* B2 YAu (Pm-3m): optB86b-vdW volume of the unit cell (Z = 1) 45.56 Å³, volume per atom 22.78 Å³
* PdPt$_{15}$Cu$_{4}$ (P4/mmm, No. 123): r2SCAN volume of the unit cell 291.4 Å³, number of formula units Z 1